Computed values

With r2SCAN+rVV10, we obtain for BiF3(101) on a PdSe(110) substrate a shortest interfacial contact distance of 3.00 Å. With r2SCAN+rVV10, we obtain for P42/mnm IrO2(100) on Cmc21 ZrGeTe4(010) a shortest interfacial contact distance of 2.08 Å and a dipole-induced potential shift at the interface of 1.58 eV. With r2SCAN+rVV10, we obtain for trigonal SiO2(10-10) on an AlP(110) substrate a shortest interfacial contact distance of 1.69 Å. Calculations on MgS(100) on a cubic C(100) substrate, lattice match 3 with r2SCAN+rVV10 yield a shortest interfacial contact distance of 1.80 Å. With r2SCAN+rVV10, we obtain for TbZn(110) on an AlN(11-20) substrate a shortest interfacial contact distance of 2.24 Å and a dipole-induced potential shift at the interface of -0.215 eV. With r2SCAN+rVV10, we obtain for Au(111) on a LaP(100) substrate, lattice match 2 a shortest interfacial contact distance of 2.45 Å and a dipole-induced potential shift at the interface of 1.70 eV. With r2SCAN+rVV10, we obtain for TaP(103) on a Bi2Te2S(0001) substrate a shortest interfacial contact distance of 3.06 Å. With r2SCAN+rVV10, we obtain for Sb(01-15) on a Ga2Se3(010) substrate a shortest interfacial contact distance of 2.76 Å and a dipole-induced potential shift at the interface of -0.77 eV. With r2SCAN+rVV10, we obtain for Pm-3m LaPd3(100) on F-43m YNiSb(100) a shortest interfacial contact distance of 2.48 Å and a dipole-induced potential shift at the interface of 1.33 eV. Calculations on P4132 Mo3Al2C(100) on C2/m TaAs2(20-1) with r2SCAN+rVV10 yield a shortest interfacial contact distance of 2.05 Å and a V_CPD of -0.84 eV. Calculations on Im-3m Ta(110) on F-43m SiGe(110) with r2SCAN+rVV10 yield a shortest interfacial contact distance of 2.50 Å and a dipole-induced potential shift at the interface of 0.257 eV. Calculations on Pnma Cr3C(010) on P4mm BaTiO3(110) with r2SCAN+rVV10 yield a shortest interfacial contact distance of 1.81 Å and a dipole-induced potential shift at the interface of 1.06 eV. Calculations on I4/mcm W5Si3(100) on Fm-3m PbSe(100) with r2SCAN+rVV10 yield a shortest interfacial contact distance of 2.51 Å. With r2SCAN+rVV10, we obtain for Cr3C(001) on a monoclinic HfO2(10-1) substrate a shortest interfacial contact distance of 1.98 Å and a dipole-induced potential shift at the interface of 0.874 eV. With r2SCAN+rVV10, we obtain for V2AlC(0001) on a Sr3BiN(110) substrate a shortest interfacial contact distance of 2.84 Å. With r2SCAN+rVV10, we obtain for Fm-3m Pt(100) on I4/mcm BaTe2(100) a shortest interfacial contact distance of 2.50 Å and a dipole-induced potential shift at the interface of 1.32 eV.